Computed values

At the r2SCAN meta-GGA level, Ti3CrRh2 (P4/mmm) shows an average atomic basin volume of titanium from Bader analysis of 10.0 Å3, an average atomic basin volume of chromium from Bader analysis of 16.4 Å3 and an average atomic basin volume of rhodium from Bader analysis of 20.1 Å3.